Computed values

[r2SCAN linear response] Mn11As4Te5 (Cmme): Curie-Weiss temperature from linear response = -2205 K, mean-field T_N from linear-response exchange constants = 1225 K